First-principles data

Task: estimate the DFT-r2SCAN result for CdThMo3O12 (P63/m, No. 176).
Answer: cadmium electric field gradient (Vzz) -5.91 ×10²¹ V/m², ηQ(Cd) 0.00, thorium electric field gradient (Vzz) -7.04 ×10²¹ V/m², ηQ(Th) 0.00, abs(CQ) for Th 529 MHz and highest NQR transition frequency for Th 159 MHz

Task: estimate the r²SCAN+rVV10 result for Ba6Ge2NH (P21/c, No. 14).
Answer: germanium electric field gradient (Vzz) 3.10 ×10²¹ V/m², ηQ(Ge) 0.73, abs(CQ) for Ge 14.7 MHz, highest NQR transition frequency for Ge 2.34 MHz, nitrogen electric field gradient (Vzz) -0.23 ×10²¹ V/m² and ηQ(N) 0.59

Task: estimate the r²SCAN+U result for TlCuZrF7 (Cmcm, No. 63).
Answer: zirconium electric field gradient (Vzz) -7.37 ×10²¹ V/m², ηQ(Zr) 0.53, abs(CQ) for Zr 31.4 MHz and highest NQR transition frequency for Zr 8.97 MHz

Q: What does DFT-r2SCAN give for Pd2AsSe (P21/c, No. 14)?
A: The arsenic electric field gradient (Vzz) is 7.26 ×10²¹ V/m², the ηQ(As) is 0.50, the abs(CQ) for As is 54.6 MHz, the highest NQR transition frequency for As is 28.4 MHz, the selenium electric field gradient (Vzz) is 4.24 ×10²¹ V/m² and the ηQ(Se) is 0.80.

Q: What does DFT-r2SCAN give for Ba2PdScO6 (Fm-3m, No. 225)?
A: The barium electric field gradient (Vzz) is 0.00 ×10²¹ V/m², the palladium electric field gradient (Vzz) is 0.00 ×10²¹ V/m², the scandium electric field gradient (Vzz) is 0.00 ×10²¹ V/m², the oxygen electric field gradient (Vzz) is 11.3 ×10²¹ V/m², the ηQ(O) is 0.00 and the abs(CQ) for O is 7.02 MHz.

Task: estimate the r²SCAN+rVV10 result for C26H36N2O4 (P-1).
Answer: nitrogen electric field gradient (Vzz) -7.24 ×10²¹ V/m², ηQ(N) 0.03, abs(CQ) for N 3.58 MHz and highest NQR transition frequency for N 2.71 MHz

Q: What does r²SCAN+rVV10 give for Na3Pb2NbSe6 (C2/m)?
A: The lead electric field gradient (Vzz) is 2.20 ×10²¹ V/m², the ηQ(Pb) is 0.35, the niobium electric field gradient (Vzz) is -1.77 ×10²¹ V/m², the ηQ(Nb) is 0.04, the abs(CQ) for Nb is 13.7 MHz and the highest NQR transition frequency for Nb is 2.28 MHz.

Task: estimate the r²SCAN+rVV10 result for Mg2InBi2 (P4/mbm).
Answer: magnesium electric field gradient (Vzz) -0.49 ×10²¹ V/m², ηQ(Mg) 0.45, abs(CQ) for Mg 2.37 MHz, highest NQR transition frequency for Mg 0.686 MHz, indium electric field gradient (Vzz) 2.59 ×10²¹ V/m² and ηQ(In) 0.00

Q: What does DFT-r2SCAN give for Hf4FeCo2 (R-3m, No. 166)?
A: The iron electric field gradient (Vzz) is 0.39 ×10²¹ V/m², the ηQ(Fe) is 0.26, the cobalt electric field gradient (Vzz) is 0.58 ×10²¹ V/m², the ηQ(Co) is 0.76, the abs(CQ) for Co is 5.89 MHz and the highest NQR transition frequency for Co is 1.18 MHz.

Task: estimate the DFT-r2SCAN result for NdOs4B4 (P42/n, No. 86).
Answer: boron electric field gradient (Vzz) 1.47 ×10²¹ V/m², abs(CQ) for B 1.44 MHz and highest NQR transition frequency for B 0.739 MHz

Q: What does r²SCAN+rVV10 give for Ba2SiS4 (Ama2)?
A: The silicon electric field gradient (Vzz) is 0.68 ×10²¹ V/m² and the ηQ(Si) is 0.73.

Task: estimate the r²SCAN+rVV10 result for CsYSe4 (P4/nbm, No. 125).
Answer: cesium electric field gradient (Vzz) -10.2 ×10²¹ V/m², ηQ(Cs) 0.00, abs(CQ) for Cs 0.848 MHz, highest NQR transition frequency for Cs 0.182 MHz, yttrium electric field gradient (Vzz) 1.84 ×10²¹ V/m² and ηQ(Y) 0.00